- Ba3Au4Sb2 (space group C2/m): r2SCAN+rVV10 elastic stiffness constant C11 80.9 GPa, elastic stiffness constant C12 42.3 GPa, elastic stiffness constant C13 33.1 GPa, elastic stiffness constant C22 109 GPa, elastic stiffness constant C23 43.9 GPa, elastic stiffness constant C33 81.7 GPa
- Rb2UO2Cl4·2H2O (space group No. 2): r2SCAN meta-GGA elastic stiffness constant C11 23.6 GPa, elastic stiffness constant C12 8.0 GPa, elastic stiffness constant C13 13.6 GPa, elastic stiffness constant C22 23.2 GPa, elastic stiffness constant C23 12.6 GPa, elastic stiffness constant C33 24.6 GPa
- La3Ni4In2 (space group No. 12): r2SCAN meta-GGA elastic stiffness constant C44 36.3 GPa, elastic stiffness constant C55 29.3 GPa, elastic stiffness constant C66 18.6 GPa, elastic stiffness constant C15 -8.5 GPa, elastic stiffness constant C25 -1.4 GPa, elastic stiffness constant C35 11.2 GPa
- C14H10CdN12S2 (space group P21/c): r2SCAN+rVV10 elastic stiffness constant C11 51.2 GPa, elastic stiffness constant C12 13.9 GPa, elastic stiffness constant C13 8.9 GPa, elastic stiffness constant C22 47.7 GPa, elastic stiffness constant C23 10.6 GPa, elastic stiffness constant C33 15.4 GPa
- Ni4BiSb12 (space group No. 204): r2SCAN meta-GGA elastic stiffness constant C11 149 GPa, elastic stiffness constant C12 46.4 GPa, elastic stiffness constant C44 27.7 GPa
- MoRu6Al5 (space group No. 71): r2SCAN meta-GGA elastic stiffness constant C11 403 GPa, elastic stiffness constant C12 155 GPa, elastic stiffness constant C13 149 GPa, elastic stiffness constant C22 401 GPa, elastic stiffness constant C23 154 GPa, elastic stiffness constant C33 405 GPa
- Ba2IrGe2 (space group C2/m): r2SCAN meta-GGA elastic stiffness constant C11 43.8 GPa, elastic stiffness constant C12 32.8 GPa, elastic stiffness constant C13 21.7 GPa, elastic stiffness constant C22 96.5 GPa, elastic stiffness constant C23 19.2 GPa, elastic stiffness constant C33 72.9 GPa
- CaSc2Se3 (space group No. 71): r2SCAN meta-GGA elastic stiffness constant C44 31.2 GPa, elastic stiffness constant C55 78.4 GPa, elastic stiffness constant C66 32.6 GPa
- Cu2InGaSe4 (space group No. 82): r2SCAN meta-GGA elastic stiffness constant C11 87.2 GPa, elastic stiffness constant C12 53.6 GPa, elastic stiffness constant C13 54.4 GPa, elastic stiffness constant C33 88.1 GPa, elastic stiffness constant C44 37.8 GPa, elastic stiffness constant C66 37.7 GPa
- ZrCuAl (space group No. 74): r2SCAN meta-GGA elastic stiffness constant C11 243 GPa, elastic stiffness constant C12 63.7 GPa, elastic stiffness constant C13 79.7 GPa, elastic stiffness constant C22 241 GPa, elastic stiffness constant C23 69.9 GPa, elastic stiffness constant C33 234 GPa
- NiSi4P4 (space group No. 1): r2SCAN meta-GGA elastic stiffness constant C11 173 GPa, elastic stiffness constant C12 51.8 GPa, elastic stiffness constant C13 71.4 GPa, elastic stiffness constant C22 219 GPa, elastic stiffness constant C23 40.8 GPa, elastic stiffness constant C33 172 GPa
- BaSn3S6 (space group No. 11): r2SCAN+rVV10 elastic stiffness constant C46 4.2 GPa
- La4Bi2O9 (space group No. 1): r2SCAN meta-GGA elastic stiffness constant C44 26.2 GPa, elastic stiffness constant C55 13.5 GPa, elastic stiffness constant C66 23.4 GPa, elastic stiffness constant C14 1.7 GPa, elastic stiffness constant C15 2.3 GPa, elastic stiffness constant C16 6.6 GPa
- LaNiRhAsP (space group No. 129): r2SCAN meta-GGA elastic stiffness constant C11 193 GPa, elastic stiffness constant C13 112 GPa, elastic stiffness constant C33 230 GPa, elastic stiffness constant C44 93.3 GPa
- La6FeSn2S14 (space group No. 143): r2SCAN and HSE06 elastic stiffness constant C11 93.4 GPa, elastic stiffness constant C12 43.3 GPa, elastic stiffness constant C13 47.8 GPa, elastic stiffness constant C33 68.3 GPa, elastic stiffness constant C44 34.5 GPa, elastic stiffness constant C14 2.6 GPa
- MgZnV4O10 (space group Amm2): r2SCAN+U elastic stiffness constant C11 173 GPa, elastic stiffness constant C12 112 GPa, elastic stiffness constant C13 59.2 GPa, elastic stiffness constant C22 192 GPa, elastic stiffness constant C23 81.7 GPa, elastic stiffness constant C33 166 GPa